compound & symmetry & functional & volume of the conventional unit cell [Å³] & number of formula units Z \\
\hline
Bi2SSe2 & Pnma & HSE06 & 561.9 & 4 \\
Sr$_2$RuZnO$_6$ & C2/m & PBEsol & 242.5 & 2 \\